Calculations on an excess electron self-trapped as a small polaron in trigonal CsO12Se2Ta3 in P-3m1 with DFT-r2SCAN (remark: no self-trapped carrier was found) yield a polaron binding energy of 0.00 eV. Calculations on monoclinic CrCuS4Ti in P2/m with DFT-r2SCAN yield a nearest-neighbour Ti–S distance of 2.37 Å, a nearest-neighbour Cu–S distance of 2.39 Å and a nearest-neighbour Cr–S distance of 2.40 Å. With r2SCAN+rVV10 with HSE06 band edges, we obtain for P42/mmc PtS(112) on R-3 CaMgC2O6(10-14) a valence band offset ΔEv (positive if lower in CaMgC2O6) of 3.47 eV and a conduction band offset ΔEc (positive if lower in CaMgC2O6) of -2.16 eV. Calculations on a thulium-on-cadmium substitution (Tm(Cd)) in cubic Cd3MgO4 in P-43m with DFT-HSE06 (remark: 4f levels left out) yield a trap level Et − Ev (+1/0) of 1.80 eV and a trap depth Ec − Et (+1/0) of 0.03 eV.